DFT results

Within r²SCAN, tetragonal Ti3Pt2Au (space group P4/mmm) is found to have a total DOS at the Fermi energy calculated with SOC of 0.69 per eV per atom.
the R-3m Bi(01-12)/Cmcm CaSO4(001) interface was studied in r2SCAN+rVV10 (remark: this method failed a lab check: work of separation), where its W_sep equals 0.257 J m⁻².
Within r2SCAN with HSE06 band edges, Pm substituting for Cu in tetragonal BaCuSeF (space group P4/nmm) (remark: 4f levels left out) is found to have an ε(2+/+) − Ev of 1.53 eV, an Ec − ε(2+/+) of 1.02 eV, an ε(+/0) − Ev of 1.64 eV, an Ec − ε(+/0) of 0.91 eV, an ε(0/−) − Ev of 2.11 eV and an Ec − ε(0/−) of 0.44 eV.
Within PET-OMat-S+D3(BJ) (machine-learned potential), In substituting for Cd in orthorhombic ordered Cd0.25Zn0.75S0.75Se0.25 (space group Pma2) (1 in every 4 substituted) is found to have a substitution energy of 0.66 eV.
tetragonal MgPt5Ag2 (space group I4/mmm) was studied in r²SCAN, where its heat of formation equals -0.30 eV per atom.
GeNb2O6 (space group R3m) was studied in r²SCAN, where its vibrational free energy at 50 K equals 64 meV/atom, its vibrational free energy at 100 K equals 62 meV/atom, its vibrational free energy at 200 K equals 52 meV/atom, its vibrational free energy at 298 K equals 34 meV/atom, its vibrational free energy at 600 K equals -57 meV/atom and its vibrational free energy at 1000 K equals -234 meV/atom.
monoclinic Ga3AsTeSe2 (space group Cm) was studied in r2SCAN+rVV10, where its average QTAIM atomic volume of Ga equals 16.1 Å³, its average QTAIM atomic volume of As equals 28.7 Å³, its average QTAIM atomic volume of Te equals 35.8 Å³ and its average QTAIM atomic volume of Se equals 32.6 Å³.
NaScSn2F8 (space group P-1) was studied in r2SCAN+rVV10, where its sodium electric field gradient (Vzz) equals 2.45 ×10²¹ V/m², its ηQ(Na) equals 0.45, its abs(CQ) for Na equals 6.17 MHz, its position of the highest-frequency peak in the sodium NQR spectrum equals 3.19 MHz, its scandium electric field gradient (Vzz) equals 3.08 ×10²¹ V/m² and its ηQ(Sc) equals 0.81.
Within r2SCAN+rVV10, RbNa2GaP2 (space group Ibam) is found to have a phosphorus electric field gradient (Vzz) of 4.81 ×10²¹ V/m² and a ηQ(P) of 0.80.
monoclinic BaSO3 (space group Pm) was studied in r²SCAN, where its frequency ω of the strongest infrared-active mode equals 900 cm⁻¹, its IR intensity of the most intense mode equals 829 km/mol, its infrared intensity sum equals 2446 km/mol and its maximum polar-mode LO frequency ωLO equals 992 cm⁻¹.
Within HSE06, tetragonal CuZn2MnS4 (space group I-42m) is found to have a theoretical single-spin-channel band gap of 3.73 eV.
triclinic NaLa2TaS4O2 (space group P1) was studied in MACE-MPA-0 (machine-learned potential) (remark: doubtful), where its heat of formation equals -2.17 eV per atom.
the Pbam PbZrO3(100)/F-43m ScNiSb(110) interface, fit 2 was studied in r2SCAN+rVV10, where its W_sep equals 1.28 J m⁻², its closest atomic contact across the interface equals 1.96 Å and its interface dipole Δ equals -0.957 eV.
Within HSE06, cubic TmNiBi (space group F-43m) is found to have a high-frequency dielectric constant of 17.9, an index of refraction (n) of 4.23, a birefringence Δn of 0.000, an electronic zero-frequency reflectivity R(0) of 0.382 and an electronic contribution to the polarizability of 13.1 Å³ per formula unit.
Within HSE06, orthorhombic MnGeO2 (space group Cmc21) ((010) plane strained biaxially by +1%) is found to have a theoretical lowest direct band-gap energy E_dir of 2.769 eV and a maximum atom-resolved spin moment of 4.479 μ_B.
tetragonal ordered Na0.5Li0.5InTe2 (space group I-4) was studied in r2SCAN+rVV10 shifted to the HSE06 gap, where its refractive index in the long-wavelength limit equals 2.49, its high-frequency dielectric constant equals 6.19, its index of refraction n for 589 nm light equals 2.82, its birefringence Δn at long wavelengths equals 0.001, its birefringence Δn at 589 nm equals 0.061 and its photon energy hν at the 1 per micron onset of direct absorption equals 2.33 eV.
tetragonal Ca2Ir4GaGe3 (space group P-4m2) was studied in r²SCAN, where its total DOS at the Fermi energy calculated with SOC equals 0.40 per eV per atom.
trigonal K3AmSb2O6 (space group P-3m1) was studied in r²SCAN, where its modulus of the Am atomic spin moment with SO coupling equals 5.20 μ_B and its total spin magnetic moment with spin-orbit coupling equals 5.82 μB per formula unit.
rock-salt TaC (space group Fm-3m) was studied in r²SCAN, where its ρ equals 14.43 g/cm^3, its E_coh equals 8.47 eV per atom and its D(EF) equals 0.299 per eV per atom. Measurements on it find a density of 14.3 g/cm³ (face-centred cubic) and a cohesive energy of 8.49 eV per atom (NaCl type).
Within r²SCAN, cubic HoPdBi (space group F-43m) (absolute temperature 300 K) is found to have a frequency below which phonons contribute 50% of κL of 53 cm⁻¹ and a frequency below which phonons contribute 90% of κL of 108 cm⁻¹.
The (10-10) surface of trigonal Li2ZrF6 (top layer LiF2, then ZrF2, from the bulk band edges) was studied in r²SCAN, where its surface electron affinity χ equals 1.86 eV.
Within r²SCAN, the (21-31) surface of hexagonal YPt2Zn3 (space group P6/mmm) is found to have a surface energy per unit area of 1.48 J m⁻².
rhombohedral RaSiO3 (space group R-3m) was studied in r²SCAN, where its ρ equals 7.99 g/cm^3, its energy relative to competing phases equals 309 meV/atom and its E_coh equals 5.79 eV per atom.
Li substituting for Sr in monoclinic SrLaMgTaO6 (space group Pc) was studied in r2SCAN with HSE06 band edges, where its zero-phonon line for electron capture in charge state 0 equals 4.70 eV, its lattice relaxation energy for electron capture by the 0 charge state equals 1.26 eV, its average phonon energy ⟨ħω⟩ for electron trapping at a defect of charge 0 equals 49 meV, its lower-bound estimate of the Huang–Rhys parameter S for electron trapping in charge state 0 equals 25.8, its classical nonradiative multiphonon (NMP) barrier for electron capture in charge state 0 equals 2.36 eV and its luminescence peak if a centre of charge 0 captures an electron radiatively equals 3.44 eV.